| Formula | Symmetry | Functional | Strongest IR peak position [1/cm] | Absolute infrared intensity of the most intense band [km/mol] | Total IR intensity [km/mol] | Wavenumber of the highest-lying longitudinal polar phonon [1/cm] |
|---|---|---|---|---|---|---|
| MgPd3O6 | Cmmm | r2SCAN meta-GGA | 601 | 2105 | 4760 | 731 |
| MgGeO3 | Pbca | r2SCAN meta-GGA | 756 | 413 | 2892 | 921 |